First-principles data

We ran r2SCAN+U on V2O3F in Amm2 and found that its volume is 11 Å³/atom.